DFT results

| formula | space group | system | method | result |
|---|---|---|---|---|
| TlGd$_2$ | P6$_3$/mmc, hexagonal | - | r2SCAN meta-GGA | mean net atomic charge of Gd from Bader analysis 1.00 e; mean net atomic charge of Tl from Bader analysis -2.01 e |
| Rh$_2$BaP$_2$ | I4/mmm, tetragonal | - | r2SCAN meta-GGA | plasma energy ħω_p 4.22 eV; rms band velocity at the Fermi level 4.65 ×10⁵ m/s; interconnect figure of merit ρλ 13.7 ×10⁻¹⁶ Ω m²; minimum plasma frequency 3.61 eV; ω$_p$,max 4.50 eV; product of resistivity and electron mean free path along the most favourable axis 12.2 ×10⁻¹⁶ Ω m² |
| Ga$_8$Ni$_3$Y$_3$ | C2/m, monoclinic | - | r2SCAN meta-GGA | maximum ρλ over the transport axes 37.0 ×10⁻¹⁶ Ω m² |
| NiTaO4 | P2/c | at 600 K | r2SCAN+U | phonon thermal conductivity (κ$_{ph}$) 3.8 W/(m K); isotopically pure lattice thermal conductivity 3.8 W/(m K); phonon thermal conductivity κ$_{ph}$ in grains of size 100 nm 3.1 W/(m K); phonon thermal diffusivity 1.0 mm²/s; volumetric specific heat at constant volume 3.68 MJ/(m³ K); anharmonic linewidth/frequency (heat-capacity-weighted, %) 4.2 |